First-principles data

Crystal  Symmetry  System  Functional  Remark  Result
TiNi2Si  Fm-3m  -  r2SCAN+rVV10  -  volume 12 Å³/atom
Ni2InSbO6  R3  -  r2SCAN+U and HSE06  signs depend on the cell's orientation  piezo coefficient d11 -1.5 pC/N; piezo coefficient d14 0.3 pC/N; piezo coefficient d15 3.0 pC/N; piezo coefficient d22 0.9 pC/N; piezo coefficient d31 0.7 pC/N; piezo coefficient d33 -2.6 pC/N
Na3Ga3Te2O12 garnet  -  -  r²SCAN  -  average atomic basin volume of sodium from Bader analysis 7.8 Å³; average atomic basin volume of gallium from Bader analysis 8.8 Å³; average atomic basin volume of tellurium from Bader analysis 8.3 Å³; average atomic basin volume of oxygen from Bader analysis 14.2 Å³
RhPtGa  Pnma  -  r²SCAN  -  Fermi-level DOS projected onto Rh 4d orbitals (per eV per Rh atom) 0.92; Fermi-level DOS projected onto Pt 5d orbitals (per eV per Pt atom) 0.39; Fermi-level DOS projected onto Ga 4s orbitals (per eV per Ga atom) 0.035; Fermi-level DOS projected onto Ga 4p orbitals (per eV per Ga atom) 0.11
HfTi2Ru  Immm  -  r²SCAN  -  Hf 5d orbital occupancy per atom 3.1; centre of gravity of the occupied Hf 5d states with respect to the Fermi energy -2.19 eV; Ti 3d orbital occupancy per atom 2.9; centre of gravity of the occupied Ti 3d states with respect to the Fermi energy -1.53 eV; Ru 4d orbital occupancy per atom 7.4; centre of gravity of the occupied Ru 4d states with respect to the Fermi energy -2.87 eV
Rb4ZnCdSiSn  Cm  -  r²SCAN  -  ΔH_f -0.2 eV atom⁻¹
beta-PtO2  Pnnm  -  r2SCAN+SOC  The undoped crystal's own electrons and holes change the coefficient by 10 μV/K or more up to 10¹⁸ per cm³ at 600 K and up to 10²⁰ at 900 K, and the second set's often at heavier doping and lower temperature too. Those values, of which some even have their sign reversed, hang on the gap, and on giving electrons and holes the same relaxation time. r2SCAN usually makes a gap too narrow. HSE06 gives these bands a gap of 2.04 eV  intrinsic a-axis conductivity per unit relaxation time (σ_a/τ) at T = 600 K 0.011 ×10¹⁸ per Ω m s; intrinsic a-axis conductivity per unit relaxation time (σ_a/τ) at T = 900 K 0.29 ×10¹⁸ per Ω m s; σ_bb/τ at zero doping and T = 600 K 0.011 ×10¹⁸ per Ω m s; σ_bb/τ at zero doping and T = 900 K 0.27 ×10¹⁸ per Ω m s; conductivity-to-relaxation-time ratio (undoped, c direction, 600 K) 0.0074 ×10¹⁸ per Ω m s; conductivity-to-relaxation-time ratio (undoped, c direction, 900 K) 0.21 ×10¹⁸ per Ω m s
Tm2Ni21B6  Fm-3m  -  r²SCAN  -  lightness (L*) 78; a* (CIELAB colour) 2; CIELAB b* 6; chroma in the CIE L*a*b* colour space 6
Ca3Ru2Ga9  Immm  -  r²SCAN  -  real part of the relative permittivity at 633 nm 3.0; imaginary part of the dielectric constant at a wavelength of 633 nm 20
ZrNbGa  I4/mmm  -  PBEsol+DMFT at 600 K with a fixed double counting, paramagnetic  -  band gap of the paramagnetic state from DMFT 0.0 eV; effective mass enhancement from dynamical mean-field theory 1.05; linear specific-heat coefficient γ (DMFT, per f.u.) 7.0 mJ/(mol K²); largest single-axis instantaneous local moment from dynamical mean-field theory 1.73 μ_B; largest long-lived local moment along one axis in paramagnetic DMFT 0.12 μ_B
La3Cu8Ga3  C2/m  -  r²SCAN  -  absorptive part of the interband relative permittivity at 3 eV 11; absorptive part of the interband relative permittivity at 5 eV 7.0
Rb2LiIrCl6  P-3m1  -  r2SCAN+rVV10  -  effective mass of electrons 1.40 m0
Sr32Mg16AlP31  Cm  -  LAK  the magnetic order is undecided  magnetic moment 0.0 μB per atom
ZnMoF5  C2/c  -  r2SCAN+U  -  paramagnetic Curie–Weiss temperature 0.53 K
BaMnTaO5  Pbam  -  r2SCAN+U  -  maximum local magnetic moment 3.29 μ_B; magnetic polarization J 0.00 T; min(E_non-FM) − E_FM -25 meV per magnetic atom
cubic GaAs(110) deposited on tetragonal CuInS2(110)  -  -  r2SCAN+rVV10 with dielectric-dependent hybrid r2SCAN band edges  this method missed its lab check  CBM of the film relative to the substrate 0.59 eV
LaMg4Zn8  I4/mmm  -  r²SCAN  -  ρλ along the worst axis 23.5 ×10⁻¹⁶ Ω m²
AgInCl5  C2/c  -  r2SCAN+rVV10  -  Ag–Cl nearest-neighbor distance 2.46 Å; In–Cl nearest-neighbor distance 2.50 Å
alpha-quartz SiO2  P3_221  hydrogen–sulfur complex (H_{i}–S_{O})  r²SCAN  the host may rearrange around S_O–H_i(+2)  trap level E_t − E_v (2+/+) -0.62 eV
NaCo2Mo2O10H3  C2/m  (001) surface, ending in O over half a plane of Na and Mo, from the bulk band edges  r2SCAN+U  -  surface ionization energy 6.8 eV
PuBr3-type DyCl3  -  holes  HSE  -  thermoelectric power at 900 K and a carrier density of 1e+18 cm⁻³ 728 μV K⁻¹; thermoelectric power at 900 K and a carrier density of 1e+19 cm⁻³ 529 μV K⁻¹; thermoelectric power at 900 K and a carrier density of 1e+20 cm⁻³ 333 μV K⁻¹; thermoelectric power at 900 K and a carrier density of 1e+21 cm⁻³ 155 μV K⁻¹
Ba3Sr4O7  Immm  fluorine dopant on an oxygen site (F_{O}), 4j, frac. coords. 0.5 0 0.07  r2SCAN with HSE06 band edges  further charges may be stable  trap level E_t − E_v (+/0) 3.85 eV; trap depth E_c − E_t (+/0) 0.00 eV
BaMn2O(PO4)2  C2  -  r2SCAN+U  -  ΔH_f -2.6 eV atom⁻¹
Cu2HgSnS2Se2  C2  P substituting for S, 1 in 8  PET-OMat-S+D3(BJ) (machine-learned potential)  -  substitution energy E_sub 1.0 eV
La2AgAl2  C2/m  -  r²SCAN  -  Al 3p orbital occupancy per atom 2.2; centre of gravity of the occupied Al 3p states with respect to the Fermi energy -2.12 eV
Ti3NbFe4  P4/mmm  -  r²SCAN  -  real part of the relative permittivity at 633 nm 2.5; imaginary part of the dielectric constant at a wavelength of 633 nm 20
AgZn2In2  P4/mbm  -  r²SCAN  -  real part of the relative permittivity at 633 nm -33; imaginary part of the dielectric constant at a wavelength of 633 nm 19
amorphous O0.6667Zr0.3333  -  carbon dopant on a zirconium site (C_{Zr}), avg. over sites  HSE  this method failed its lab check; a learned potential made the glass  trap level E_t − E_v (0/2-) 4.25 eV; trap depth E_c − E_t (0/2-) 0.96 eV
ordered Hf0.5Zr0.5O2  Pc  lanthanum–aluminum complex (La_{Hf}–Al_{Zr}), ordered alloy structure  HSE  -  μ_spin(q = -2) 0 μ_B
Sc5Sb4Bi  Immm  -  r²SCAN  -  ΔH_f -1.1 eV atom⁻¹
Rb2BiPuS4  P2/m  -  r2SCAN+rVV10  -  electron effective mass along b 24 m0; electron effective mass at 3° from [101] 28 m0
Co2NbMoS6  R-3m  -  r2SCAN+rVV10  the magnetic order is undecided  maximum local magnetic moment 2.13 μ_B; magnetic polarization J 0.00 T; unsigned degree of spin polarisation at E_F 3 %; min(E_non-FM) − E_FM -25.5 meV per magnetic atom